Task: estimate the DFT (r2SCAN) result for orthorhombic Mg3SeS2 in Immm.
Answer: G 53.1 GPa, modulus of elasticity 129 GPa, Poisson's ratio 0.21, theoretical density 3.22 g/cc, inverse volume compressibility 74.5 GPa and A^U 0.02

Task: estimate the hybrid DFT (HSE06) result for a fluorine dopant on an oxygen site next to a vacancy on the silicon sublattice in hafnon (hafnium silicate) (remark: the host may rearrange around F_O–v_Si(+2); a lower state of F_O–v_Si(+2) may be missing; F_O–v_Si can rearrange into a lower defect; v_Si(+1) can rearrange into a lower defect; the host may rearrange around v_Si(+1); v_Si can rearrange into a lower defect).
Answer: pairing energy (F_{O}^{•} + V_{Si}^{•} ⇌ (F_{O}–V_{Si})^{••}, positive means attraction) 3.46 eV

Task: estimate the r2SCAN+rVV10 result for the yttrium dodecaboride (111) [Fm-3m]/vanadium aluminum carbide (0001) [P6_3/mmc] interface.
Answer: shortest interatomic distance across the interface 2.06 Å

Task: estimate the r2SCAN+D4 result for orthorhombic Ra3SrO4 in Cmmm.
Answer: heat of formation -2.64 eV atom⁻¹

Q: What does DFT (r2SCAN) give for orthorhombic CSi4 in Imm2 (biaxially strained by +3% in the (001) plane)?
A: The lattice parameter a is 3.605 Å, the cell parameter along the b axis is 18.16 Å, the cell parameter along the c axis is 4.937 Å, the theoretical density is 2.556 g/cc, the average nearest-neighbor distance ⟨d_NN⟩ is 2.076 Å and the shortest C nearest-neighbour distance is 1.931 Å.

Q: What does DFT (r2SCAN) give for tetragonal Hf2Ti2O in P4/mmm (+1% uniaxial deformation along [110])?
A: The computed band gap is 0.00 eV.

Task: estimate the DFT (r2SCAN) result for hexagonal ScAl3C3 in P6_3/mmc (remark: has imaginary modes).
Answer: most negative phonon frequency -88 cm-1, largest phonon frequency in the Brillouin zone 856 cm-1 and ω_LO,max at Γ 856 cm-1

Task: estimate the DFT (r2SCAN) result for Ca3SnH2 in Cmcm.
Answer: mean Ca Bader volume 15.6 Å³, mean Sn Bader volume 62.0 Å³ and mean H Bader volume 11.4 Å³

Q: What does DFT (r2SCAN) give for monoclinic Dy4B4O11F2 in C2/c?
A: The energy spacing of the two uppermost valence bands is 0.00 eV.

Task: estimate the DFT (r2SCAN) result for DyCd2 in P6/mmm.
Answer: bulk modulus 62 GPa

Q: What does r2SCAN and r2SCAN+rVV10 give for monoclinic C5H8ClN3 in C2/m?
A: The highest polar LO phonon frequency is 3592 cm-1.

Task: estimate the DFT (r2SCAN) result for monoclinic Au4In in P2_1/c.
Answer: Fermi-level DOS projected onto Au 5d orbitals (per eV per Au atom) 0.076, Fermi-level DOS projected onto In 5s orbitals (per eV per In atom) 0.097 and Fermi-level DOS projected onto In 5p orbitals (per eV per In atom) 0.42